Task: estimate the DFT (r2SCAN) result for Sr3Pt2Sn4 (space group C2/m).
Answer: volume of the unit cell (18 atoms) 485.8 Å³

Q: What does DFT (r2SCAN) give for Li$_{2}$CaAu$_{2}$As$_{2}$ (space group R$\bar{3}$m, rhombohedral)?
A: The cell volume V (hexagonal axes) is 393.5 Å³ and the number of formula units Z is 3.